Simulation summary

With r²SCAN+rVV10, we obtain for monoclinic SrSb₂F₁₂ (C2) a unit cell volume of 446.4 Å³ and a number of formula units Z of 2.